Simulation summary

VASP (PBEsol) run on GaAs, doped with 10^17 cm⁻³ Mg and 10^15 cm⁻³ O, grown at 800 °C with anion share 0.25 (remark: an upper limit) finished: log10 of the solubility per cm³ = 10.00